Computed values

KYCu$_2$O$_4$ (P4/mmm, #123), absolute temperature 600 K by r2SCAN → median speed of heat-carrying phonons along the highest-κ direction 3.3 km/s, median relaxation time τ of the heat carriers in the direction of maximum thermal conductivity 2.4 ps
CsCl-type thallium monobromide by OFR2 → shear modulus of a randomly oriented polycrystal 11.1 GPa, Young's modulus (isotropic average) 29.4 GPa, orientation-averaged Poisson's ratio 0.321, C11 44.8 GPa, C12 18.8 GPa, C13 18.8 GPa; vs experimental value: shear modulus = 8.9 GPa, Young's modulus = 24 GPa, Poisson's ratio = 0.32, C11 = 37.8 GPa (cubic, single crystal, 293 K), C12 = 14.58 GPa (cubic, single crystal, 298 K)
Ti$_2$MoC$_2$Si (P6$_3$mc, #186) by r2SCAN+SOC → density of states N(E) averaged over approximately E$_F$ ± 0.4 eV 0.337 states/eV per atom
interface between Ti$_2$N and Si(100) by r2SCAN with HSE06 band edges (remark: this method failed its lab check) → electron Schottky barrier 0.42 eV, hole Schottky barrier 0.70 eV
Ba2HgAsBi (Cc), neutral As vacancy, 30-atom cell, from the pure elements by PBEsol (remark: doubtful) → ΔE$_f$ 1.43 eV
Ag$_3$Al$_5$ (Cmm2, #35) by r2SCAN → density of states N(E) averaged over approximately E$_F$ ± 0.2 eV 0.349 states/eV per atom
Hf$_5$O$_2$N$_5$ (Cm, #8) by r2SCAN → formation enthalpy -2.30 eV/atom
Cu$_6$TaNbSe$_8$ (F$\bar{4}$3m, #216), substitutional Mg impurity at the Cu site, in the growth environment that most promotes this defect by r2SCAN with HSE06 band edges (remark: further charges may be stable) → E$_{form}$ (E$_F$ at midgap) 1.48 eV